intermetallic Ba3Pt7Ag2 (R-3m) by DFT-r2SCAN => L* 80, redness (a*) -1, yellowness (b*) 5, C* value in CIELAB color space 6
rubidium molybdenum fluoride Rb4MoF10 (Cm) by r2SCAN shifted to the HSE06 gap => calculated energy difference ΔE (absorption onset minus band gap) 0.01 eV, lowest photon energy with direct absorption coefficient α_dir ≥ 10 μm⁻¹ 2.81 eV, optical absorption coefficient for vertical transitions at a wavelength of 589 nm 0.00 per μm, η_max of an ideal 0.5 μm thick solar cell (direct transitions only) 5.2 %